1. InSb3Te6 (P21/m): r2SCAN+rVV10 electrons per atom (filled shells, Te 5s) 1.8, band centre from the valence band top (filled shells, Te 5s) -11.10 eV, electrons per atom (filled shells, Te 5p) 4.3, band centre from the valence band top (filled shells, Te 5p) -2.58 eV